{"formula": "Pr₂NiZrO₆", "sg": "P2₁/c", "xc": "r2SCAN+U", "average volume per atom [A^3/atom]": 13}
{"formula": "ScZnGaAl", "sg": "Pmmm", "xc": "MACE-MPA-0 (machine-learned potential)", "frequency of the lowest Γ-point optical mode (negative values denote imaginary frequencies) [cm⁻¹]": 117.3}
{"formula": "CsMnNpCl₆", "sg": "Imma", "xc": "r2SCAN+U", "average QTAIM charge of Cs [e]": 0.92, "average QTAIM charge of Mn [e]": 1.47, "average QTAIM charge of Np [e]": 2.13, "average QTAIM charge of Cl [e]": -0.75}
{"formula": "VCu5Zn4", "sg": "P4/mmm", "xc": "r2SCAN", "shear modulus G [GPa]": 48.9, "elastic modulus [GPa]": 131, "Poisson's ratio (μ)": 0.34, "theoretical density [g/cc]": 8.34, "modulus of hydrostatic compression [GPa]": 136, "elastic anisotropy index Aᵁ": 5.6}
{"formula": "Na3MoO3N", "sg": "Pmn21", "xc": "r2SCAN", "C11 [GPa]": 76.3, "C12 [GPa]": 43.4, "C13 [GPa]": 36.4, "C22 [GPa]": 75.3, "C23 [GPa]": 33.3, "C33 [GPa]": 47.8}
{"formula": "Mg2Ru5B4", "sg": "Pbam", "xc": "r2SCAN", "ε′(633 nm)": 10, "absorptive part ε2 of the complex permittivity for 633 nm light": 19}
{"formula": "Ta4C2PS", "sg": "P-6m2", "xc": "r2SCAN", "remark": "metallic, and in good metals electrons carry most of the heat", "electronic thermal conductivity LσT at room temperature (Wiedemann–Franz) [W m-1 K-1]": 21, "B/G ratio": 1.88, "longitudinal acoustic velocity [km/s]": 5.61, "shear-wave speed cs [km/s]": 3.13, "average sound speed v_avg [km/s]": 3.48, "Debye temperature (ΘD) [K]": 435, "minimum lattice thermal conductivity [W m-1 K-1]": 1.2}
{"formula": "rock salt yttrium nitride", "sg": "Fm-3m", "case": "uniaxial [001] strain of +3%", "xc": "HSE06", "calculated bandgap energy [eV]": 1.1, "lab value": "unstrained YN (Fm-3m): band gap = 1.5 eV"}
{"formula": "SrGa₃Al", "sg": "I4mm", "xc": "PET-OMAD-S (machine-learned potential)", "frequency of the lowest Γ-point optical mode (negative values denote imaginary frequencies) [cm⁻¹]": 24.43}
{"formula": "Zr3NbN", "sg": "Pm-3m", "xc": "r2SCAN", "DOS near EF (about ±0.2 eV) [states/eV per atom]": 0.571, "Voigt–Reuss–Hill shear modulus [GPa]": 82.04, "Young's modulus E in the Hill approximation [GPa]": 209.4, "C11 [GPa]": 241.3, "C12 [GPa]": 113.5, "C44 [GPa]": 96.95}
{"formula": "Cs₂NpBr₄F₂", "sg": "C2/m", "xc": "r2SCAN+rVV10 shifted to the HSE06 gap", "n(589 nm) at 50° from c": 1.68, "n (λ = 589 nm, E at 38° to a)": 1.79, "refractive index at 589 nm for light polarized along b": 1.80}
{"formula": "La₅Ru₂Pd", "sg": "I4/mcm", "xc": "r2SCAN", "Pd 4d PDOS per atom integrated over occupied states": 9.3, "Pd 4d-band center vs. EF (occupied states) [eV]": -2.92}
{"formula": "Li₄NCl", "sg": "R-3m", "xc": "r2SCAN", "average volume per atom [A^3/atom]": 12}
{"formula": "Na₃Mg₂UTe₆", "sg": "C2/m", "xc": "r2SCAN+rVV10 shifted to the HSE06 gap", "n(589 nm) at 29° from c": 2.72, "n (λ = 589 nm, E at 24° to a)": 3.05, "RI at 589 nm (vibration direction 22° from b)": 3.30}
{"formula": "ScRhIn₄Ga", "sg": "P4/mmm", "xc": "r2SCAN", "Vzz at the In nucleus [×10²¹ V/m²]": 18.5, "EFG asymmetry (In)": 0.61, "In NQCC (absolute value) [MHz]": 346, "highest nuclear quadrupole resonance frequency of indium [MHz]": 55.9, "Vzz at the Ga nucleus [×10²¹ V/m²]": 3.04, "EFG asymmetry (Ga)": 0.00}
{"formula": "LiSmP₄O₁₂", "sg": "C2/c", "xc": "r2SCAN", "total (electronic + ionic) dielectric constant": 6}
{"formula": "MgGa", "sg": "P-6m2", "case": "(11-20) surface, 9.5 Å film", "xc": "PBEsol", "WF [eV]": 3.4}
{"formula": "CaAu₃", "sg": "Pmmn", "xc": "r2SCAN", "formation enthalpy [eV atom⁻¹]": -0.6}
{"formula": "CuAuAl", "sg": "Ama2", "xc": "r2SCAN", "reflectance trough wavelength [nm]": 520, "reflectance at the dip minimum [%]": 50}
{"formula": "ZrV₂Se₄", "sg": "Cm", "xc": "r2SCAN shifted to the HSE06 gap", "calculated onset energy in excess of the band gap Eg [eV]": 0.22, "absorption threshold for vertical transitions at α = 10 μm⁻¹ [eV]": 1.43, "α_dir(589 nm) [per μm]": 25, "ideal solar conversion efficiency of a 0.5 micron thick PV cell without phonon-assisted absorption [%]": 25.3}
{"formula": "La₃Al₂Sn₂", "sg": "Immm", "xc": "r2SCAN", "ρλ along the worst axis [×10⁻¹⁶ Ω m²]": 205}
{"formula": "TlHF2", "sg": "I4/mcm", "xc": "HSE06", "calculated bandgap energy [eV]": 4.6}
{"formula": "K₃AgF₇", "sg": "Cm", "xc": "r2SCAN", "onset of opposite-spin states below the top of the valence band [eV]": 0.01, "opposite-spin conduction band edge above the CBM [eV]": 0.10}
{"formula": "SrIn₆Ga₂", "sg": "P4/mmm", "case": "zinc atom occupying a gallium lattice site, 1 in every 8 substituted", "xc": "r2SCAN+SOC", "DOS near EF (about ±0.4 eV) [states/eV per atom]": 0.414}